First-principles data

When Ti4Ge3Si [P2_1/m, #11] is calculated with DFT (PBEsol), the total spin moment is 0.00 μB per formula unit.
When CoRu [Pmm2, #25] is calculated with DFT (PBE), the total spin moment is 0.47 μB per formula unit.